DFT results

crystal  symmetry  system  method  result
InGaZnO4  R3m  -1% biaxial strain in the (10-10) plane  PBEsol  mean atomic volume 11.5 Å³/atom
ordered LiTa$_{0.125}$Nb$_{0.875}$O$_{3}$  R3  at 600 K  r2SCAN  third-order force as a percentage of the second-order force for classical thermal displacements 22; percent of heat-carrying phonon scattering due to four-phonon processes 12
InCuGeS$_{4}$  I$\bar{4}$  -  r2SCAN  in-plane (ab) electron effective mass 0.23 m_e; electron effective mass along the c axis 0.31 m_e
MnN$_{2}$F$_{4}$  C2/m  -  r²SCAN+U+rVV10  stiffness coefficient c$_{44}$ 7.2 GPa; stiffness coefficient c$_{55}$ 4.3 GPa; stiffness coefficient c$_{66}$ 4.0 GPa; stiffness coefficient c$_{15}$ 0.2 GPa; stiffness coefficient c$_{25}$ 1.8 GPa; stiffness coefficient c$_{35}$ 0.6 GPa